Q: What does r²SCAN give for AuCu$_2$Pd (Pmmn)?
A: The ρλ figure of merit along the worst transport axis is 12.0 ×10⁻¹⁶ Ω m².

Q: What does r2SCAN+rVV10 give for CoLiK$_2$H$_6$ (Pnnm)?
A: The ρ is 2.04 g cm⁻³, the E$_{hull}$ (compound itself excluded from the hull) is -47 meV atom⁻¹ and the cohesive energy per atom is 2.63 eV/atom.

Q: What does r²SCAN give for Al$_3$Au$_2$Ba$_3$ (Cmcm)?
A: The wavelength of the dip in reflectivity is 600 nm and the dip reflectivity R$_{dip}$ is 42 %.

Q: What does r2SCAN+rVV10 with HSE06 band edges give for a vacant As site in In$_4$HgAs$_4$Se (R3m) (site 3a at 0 0 0.05, in the growth that favours it most) (remark: further charges may be stable)?
A: The ΔH$_f$ (E$_F$ = E$_{VBM}$ + E$_g$/2) is 1.65 eV.